Calculated properties

Li2TaNbN2Cl2 in P-6m2, No. 187
functional: PBE+D3(BJ)
volume of the conventional unit cell: 304.5 Å³
number of formula units Z: 3

Zr3Pt in Pm-3n, No. 223
functional: r2SCAN-L
unit cell volume (8 atoms): 162.5 Å³

CuRhF6 in R-3, No. 148
functional: PBEsol
unit cell volume (hexagonal axes): 283.0 Å³
number of formula units Z: 3

Bi2AlGaO6 in R3, No. 146
functional: MACE-MPA-0 (machine-learned potential)
cell volume V (hexagonal axes, 30 atoms): 363.1 Å³
volume per atom: 12.10 Å³

Cu3ZnAl2 in Imma, No. 74
functional: SevenNet-l3i5 (machine-learned potential)
remark: doubtful: it relaxed to a cell whose proportions differ from the given one's by over 8%
cell volume: 317.4 Å³
number of formula units Z: 4
volume per atom: 13.23 Å³

InAl2NSb2 in Cm, No. 8
functional: r2SCAN-L
volume of the unit cell (12 atoms): 274.8 Å³

α-Sn in Fd-3m, No. 227
functional: r2SCAN+D3(BJ)
volume of the unit cell: 278.9 Å³
number of atoms in the cell: 8

zinc-blende SnC in F-43m
functional: PBEsol
conventional cell volume: 127.6 Å³
number of formula units Z: 4